tetragonal Am2GeMoO8 (space group #82)
functional: r2SCAN
enthalpy of formation: -2.62 eV atom⁻¹

orthorhombic PtYCaSi3 (space group #44)
functional: r2SCAN
enthalpy of formation: -0.89 eV atom⁻¹

rhombohedral strontium zirconate (SrZrO3) (space group #148)
functional: r²SCAN+D3(BJ)
enthalpy of formation: -3.57 eV atom⁻¹
lab value: SrZrO3 (Pnma): formation enthalpy = -1767.3 kJ/mol (298 K)

Cu6Au3Ge (space group P21/m)
functional: r2SCAN
enthalpy of formation: 0.00 eV atom⁻¹

orthorhombic SnAg2Se3 (space group #43)
functional: r²SCAN+rVV10
enthalpy of formation: -0.27 eV atom⁻¹

hexagonal VTaB4 (space group #191)
functional: HSE06
remark: doubtful: it includes the strain energy of another functional's geometry
enthalpy of formation: -0.76 eV atom⁻¹

hexagonal perovskite Nb4Ba5O15
functional: r²SCAN0
enthalpy of formation: -3.24 eV atom⁻¹

AcMnTeO6 (space group Cc)
functional: r²SCAN+U
enthalpy of formation: -2.30 eV atom⁻¹